DFT results

formula  space group  theory  width of hyperbolic range [eV]  mean interband ε2 from 800 to 2500 nm
Ag2Ga2Sn  #12  r²SCAN  0.00  40
ordered Sn0.5Ge0.5Sb  #166  r²SCAN+rVV10  0.00  63
La3P2S  #71  r²SCAN+rVV10  0.00  0.28
Mg3Pt7  #12  r²SCAN  0.00  58
Ni2Ir  P-3m1  r²SCAN  0.00  52
La3Ni2Au4  #12  r²SCAN  0.00  32
ordered Ba0.8Sr0.2Au  #123  r²SCAN  0.00  7.0
Pd3Ge2  #63  r²SCAN  0.00  33
Sc5Ga4  #12  r²SCAN  0.00  39
La2AgGa10  #139  r²SCAN  0.00  44
Sr2Pt4InSn3  #115  r²SCAN  0.00  36
SrY3Mg4  P4/mmm  r²SCAN  0.00  23